monoclinic Ba-Rh-Au compound Ba₄RhAu in C2/c by r²SCAN+rVV10 → mean atoms-in-molecules (AIM) charge on Ba 0.81 e, mean atoms-in-molecules (AIM) charge on Rh -1.81 e, mean atoms-in-molecules (AIM) charge on Au -1.42 e